First-principles data

r2SCAN meta-GGA gives TaVFe4 in F-43m a cell volume V (24 atoms) of 309.1 Å³.
r2SCAN+U predicts that Cl6 Cu1 Na1 Rh1 in C2/c, No. 15 has a cell volume V (36 atoms) of 807.8 Å³ and a volume per atom of 22.44 Å³.
r2SCAN+rVV10 gives Ba4 Hf7 O24 Pt1 Ra4 in P-3m1, No. 164 a cell volume V (Z = 1) of 596.8 Å³ and a volume per atom of 14.92 Å³.
r2SCAN meta-GGA predicts that CaPd2Pt in R-3m has a cell volume V (hexagonal axes, Z = 9) of 658.4 Å³.